## TlMnSbTe3 (#11)
r2SCAN+rVV10 results
E_f: -0.34 eV/atom

## CsTiO6Cl (#149)
r2SCAN+D3(BJ) results
minimum optical phonon frequency ω_min at the Γ point (imaginary modes negative): 57.67 1/cm
average high-frequency dielectric constant: 3.625
polarization-averaged long-wavelength refractive index: 1.904

## Bi2OS2 (#129), (001) biaxial strain, ε = +1%
rVV10 results
minimum optical phonon frequency ω_min at the Γ point (imaginary modes negative): 17.76 1/cm

## PbHfO3–Sr0.5Ca0.5Zr0.25Hf0.75O3 heterointerface, coherently strained to (001)-oriented PbSnO3
a dielectric-dependent hybrid+SOC results
valence band offset (first layer relative to the second layer): 1.222 eV
calculated E_g(first layer): 3.543 eV
calculated E_g(second layer): 6.317 eV

## In(101) on AlF3(10−10) (rhombohedral trifluoride structure)
r2SCAN+rVV10 results
remark: this method failed a lab check: a work of adhesion's change between two substrates
W_sep: 0.15 J/m^2
work of adhesion W_ad (at most 2γ_metal): 0.15 J/m^2
contact angle: 135 degrees

## LiSr7GdMg7O16 (#6)
DFT-r2SCAN results
volumetric mass density: 4.79 g/cm³
energy relative to the most stable decomposition products: 91 meV per atom
crystal binding energy relative to isolated atoms: 5.26 eV/atom

## K2Tl2P2S6 (#12)
r2SCAN+rVV10 results
K-site V_zz: 0.46 ×10²¹ V/m²
quadrupole asymmetry parameter for potassium: 0.55
abs(C_Q) for K: 0.673 MHz
highest NQR transition frequency for K: 0.353 MHz
Tl-site V_zz: 14.3 ×10²¹ V/m²
quadrupole asymmetry parameter for thallium: 0.77

## Nd4Sb3 (#220)
r2SCAN+rVV10 results
per-atom electron population of the occupied Nd(5d) states: 2.3
occupied Nd 5d band center relative to the Fermi level: -2.14 eV
per-atom electron population of the occupied Sb(5s) states: 1.5
occupied Sb 5s band center relative to the Fermi level: -9.51 eV
per-atom electron population of the occupied Sb(5p) states: 3.7
occupied Sb 5p band center relative to the Fermi level: -2.76 eV

## Mg2OSe (#59), V(Mg), Wyckoff position 2a (0.25, 0.25, 0.17)
r2SCAN with HSE06 band edges results
remark: further charges may be stable
zero-phonon line (ZPL) for electron capture at q = -1: 2.77 eV

## K3TbCl6 (#14)
r2SCAN+rVV10 results
remark: 4f levels left out
E above hull: 24 meV per atom
volumetric mass density: 2.70 g/cm³

## Y2Ru2Ga2C (#12)
DFT-r2SCAN results
C_abs/V of a small sphere in water (400–700 nm): 16 μm²/μm³
C_abs/V of a small sphere in water (700–1350 nm): 5.7 μm²/μm³

## PbCuF6 (#2)
DFT-HSE06 results
max abs(m) in Cu atomic spheres: 0.84 μB

## scandium dioxide (#2)
DFT-r2SCAN results
minimum optical phonon frequency ω_min at the Γ point (imaginary modes negative): 97.55 1/cm

## BeZnSn2As4 (#121)
DFT-r2SCAN results
298 K rms displacement ⟨u_c²⟩^(1/2) of beryllium atoms: 0.102 Å
rms vibrational amplitude of beryllium in a direction perpendicular to c at 298 K: 0.102 Å
298 K rms displacement ⟨u_c²⟩^(1/2) of zinc atoms: 0.108 Å
rms vibrational amplitude of zinc in a direction perpendicular to c at 298 K: 0.104 Å
298 K rms displacement ⟨u_c²⟩^(1/2) of tin atoms: 0.091 Å
rms vibrational amplitude of tin in a direction perpendicular to c at 298 K: 0.090 Å

## amorphous Si3N4, vanadium on the Si site, site-averaged, E_F at the VBM, referenced to bcc V and elemental Si
DFT-r2SCAN results
remark: the same calculation in HSE06 failed its lab check in oxides; a learned potential made the glass
ΔE_f (charge state +1): 0.62 eV
ΔE_f (charge state 0): 1.19 eV
ΔE_f (charge state -1): 2.93 eV
ΔE_f (charge state -2): 5.58 eV

## Ca2MgBiSb (#36), holes
r2SCAN+SOC results
remark: The undoped crystal's own electrons and holes change the coefficient by 10 μV/K or more up to 10¹⁹ per cm³ at 600 K and up to 10¹⁹ at 900 K, and the second set's often at heavier doping and lower temperature too. Those values hang on the gap, and on giving electrons and holes the same relaxation time. r2SCAN usually makes a gap too narrow. HSE06 gives these bands a gap of 0.35 eV
max. power factor/τ (T = 300 K): 2.2 ×10¹⁰ W/(m K² s)
max. power factor/τ (T = 600 K): 8.0 ×10¹⁰ W/(m K² s)
max. power factor/τ (T = 900 K): 16 ×10¹⁰ W/(m K² s)

## CuInTe2 (I-42d), electrons
HSE06+SOC results
thermoelectric power (TEP) at 300 K with doping of 1e+18 per cubic centimetre: -184 μV/K
thermoelectric power (TEP) at 300 K with doping of 1e+19 per cubic centimetre: -61 μV/K
thermoelectric power (TEP) at 300 K with doping of 1e+20 per cubic centimetre: -57 μV/K

## Ca2Zn6Si3 (#189)
DFT-r2SCAN results
shear modulus: 49.0 GPa
elastic modulus: 120 GPa
Poisson's ratio (μ): 0.23
volumetric mass density: 4.68 g/cm³
inverse volume compressibility: 72.7 GPa
elastic anisotropy (universal index): 0.28

## CaSiN2 (Pna21), C substituting for N (site 1 of 2), 1 in 16
BLYP results
remark: doubtful: it includes the strain energy of another functional's geometry
substitutional energy: 3.88 eV

## YSc2ZrSb2 (#107), neutral V(Y), pure-element reservoirs, 30-atom supercell
WC results
remark: doubtful: it includes the strain energy of another functional's geometry
formation energy: 3.02 eV

## C16H22N2O5 (#1)
r2SCAN+rVV10 results
E above hull: 141 meV per atom
crystal binding energy relative to isolated atoms: 4.74 eV/atom
volumetric mass density: 1.42 g/cm³

## RbLaSiSe4 (P21/m)
DFT-HSE06 results
calculated minimum direct band gap: 3.04 eV
calculated energy gap including spin-orbit interaction: 2.84 eV

## Mn3Fe2Al3 (#193)
DFT-r2SCAN results
E_f: -0.19 eV/atom

## Ta2O5 (Pmmn), (110) surface
DFT-r2SCAN results
surface energy per unit area: 0.77 J/m^2

## gold(II) sulfate (#15)
DFT-r2SCAN results
E above hull: 68 meV per atom
crystal binding energy relative to isolated atoms: 3.81 eV/atom
volumetric mass density: 5.65 g/cm³
E_form (SOC): -0.855 eV/atom

## Al2SbP (#122)
r2SCAN+SOC results
thermopower S (undoped, a direction, 900 K): -374 μV/K
Seebeck coefficient S_c of the undoped material at 900 K: -32 μV/K

## Sc6RuIn3 (#11)
DFT-r2SCAN results
per-atom electron population of the occupied Sc(3d) states: 1.8
occupied Sc 3d band center relative to the Fermi level: -1.54 eV
per-atom electron population of the occupied Ru(4d) states: 7.5
occupied Ru 4d band center relative to the Fermi level: -2.27 eV
per-atom electron population of the occupied In(5s) states: 1.2
occupied In 5s band center relative to the Fermi level: -5.95 eV

## ScPtPdIn (F-43m)
MACE-MPA-0 (machine-learned potential) results
G_H: 27.34 GPa
Young's modulus (Voigt–Reuss–Hill average): 76.22 GPa
elastic stiffness coefficient c11: 126.3 GPa
elastic stiffness coefficient c12: 116.3 GPa
elastic stiffness coefficient c44: 68.99 GPa
Hill-averaged Poisson ratio: 0.394

## Al4V2O9 (#165), (0001) face, V termination above 3 O, from the bulk band edges
DFT-HSE06 results
conduction band minimum below the vacuum level: 2.06 eV

## C19H16O (#9)
r2SCAN+rVV10 results
E above hull: 174 meV per atom
crystal binding energy relative to isolated atoms: 5.23 eV/atom
volumetric mass density: 1.28 g/cm³

## ScPd2Sb (#139)
DFT-PBEsol results
minimum optical phonon frequency ω_min at the Γ point (imaginary modes negative): 84.76 1/cm

## BaLuAgSe2S (#63)
r2SCAN+rVV10 results
S-site V_zz: -2.84 ×10²¹ V/m²
quadrupole asymmetry parameter for sulfur: 0.70
abs(C_Q) for S: 4.76 MHz
highest NQR transition frequency for S: 2.57 MHz